Calculated properties

At the hybrid DFT (HSE06) level, Cu4FeS4 (I-42m) shows a calculated E_g (one spin channel) of 1.59 eV. According to hybrid DFT (HSE06), V6O13 (C2/m) has a calculated E_g (one spin channel) of 3.71 eV. At the hybrid DFT (HSE06) level, KBr2Cl6 (C2/c) shows a calculated E_g (one spin channel) of 3.15 eV. At the hybrid DFT (HSE06) level, Ba7In(BO3)6 (R-3) shows a calculated E_g (one spin channel) of 5.88 eV.